DFT results

Formula & Symmetry & Case & Functional & Result \\
\hline
BiSb5Te9 & Cm & sheet, 1 layer & PET-OMat-S+D3(BJ) (machine-learned potential) & cleavage energy E_cl 0.38 J/m² \\
K₂Na₂BeP₂ & R3̄m, rhombohedral & - & r2SCAN+rVV10 & magnetization M 0.00 μ_B/atom \\